Calculated properties

## Tl4MoO5 [P63]
DFT (r2SCAN) results
cell volume (Z = 2): 522.4 Å³

## Au<sub>7</sub>Si [Fm-3m, no. 225]
rSCAN results
cell volume: 561.3 Å³
number of atoms in the cell: 32
volume per atom: 17.54 Å³

## KAl<sub>2</sub>SbO<sub>6</sub> [P1, no. 1]
DFT (r2SCAN) results
cell volume (Z = 5): 587.0 Å³

## BaPt<sub>3</sub>O<sub>4</sub> [Pm-3n, no. 223]
DFT (r2SCAN) results
cell volume: 214.1 Å³
number of formula units Z: 2

## wurtzite ZnO [P63mc]
optB88-vdW results
cell volume (Z = 2): 48.34 Å³

## Cd3HgSTe3 [P3m1]
r²SCAN+SOC results
cell volume (8 atoms): 261.1 Å³

## rock-salt ZrC [Fm-3m]
DFT-PBE results
cell volume (Z = 4): 104.0 Å³

## Ge2TeS6 [C2/m]
rev-vdW-DF2 results
cell volume (18 atoms): 389.9 Å³

## MgPbS2 [R3m]
WC results
cell volume (hexagonal axes, Z = 3): 341.6 Å³

## CuGaGe<sub>2</sub>N<sub>4</sub> [I-4, no. 82]
r²SCAN+rVV10 results
cell volume (Z = 2): 176.6 Å³
volume per atom: 11.04 Å³

## CaC2-type LuC<sub>2</sub> [I4/mmm, no. 139]
r²SCAN0 results
cell volume (Z = 2): 76.74 Å³

## C23H14O [P-1]
r²SCAN+rVV10 results
cell volume: 703.8 Å³
number of formula units Z: 2

## InBiSe<sub>2</sub> [R3m, no. 160]
DFT (r2SCAN) results
cell volume (hexagonal axes): 363.3 Å³
number of atoms in the cell: 12

## SrAl<sub>2</sub>Ge<sub>2</sub> [P-3m1, no. 164]
DFT (r2SCAN) results
cell volume (5 atoms): 115.5 Å³

## MgAu<sub>8</sub> [C2/m, no. 12]
DFT (r2SCAN) results
cell volume (36 atoms): 629.6 Å³

## La<sub>4</sub>Sn<sub>2</sub>O [I4/mmm, no. 139]
DFT (r2SCAN) results
cell volume: 420.7 Å³
number of atoms in the cell: 14

## VFeCoBe [R-3m, no. 166]
DFT (r2SCAN) results
cell volume (hexagonal axes): 240.7 Å³
number of formula units Z: 6

## Mn6TaPtN2 [P4/mmm]
PET-OMat-S (machine-learned potential) results
cell volume: 114.1 Å³
number of formula units Z: 1
volume per atom: 11.41 Å³

## Ga<sub>3</sub>VO<sub>7</sub> [R3m, no. 160]
DFT (r2SCAN) results
cell volume (hexagonal axes): 391.7 Å³
number of atoms in the cell: 33

## Ga<sub>5</sub>AlN<sub>6</sub> [Cm, no. 8]
DFT-PBE results
cell volume: 277.7 Å³
number of atoms in the cell: 24

## Mg<sub>2</sub>Hg<sub>2</sub>Zn<sub>3</sub>S<sub>7</sub> [Cm, no. 8]
DFT-PBEsol results
cell volume: 609.7 Å³
number of formula units Z: 2

## Mg<sub>2</sub>Pd<sub>2</sub>Zn [Immm, no. 71]
DFT (r2SCAN) results
cell volume: 170.7 Å³
number of atoms in the cell: 10

## TaNb<sub>3</sub>Sb<sub>4</sub> [Pmm2, no. 25]
DFT-PBE results
cell volume: 171.4 Å³
number of formula units Z: 1
volume per atom: 21.42 Å³

## Ra<sub>2</sub>MnThO<sub>6</sub> [Fm-3m, no. 225]
r²SCAN+U results
cell volume (40 atoms): 610.8 Å³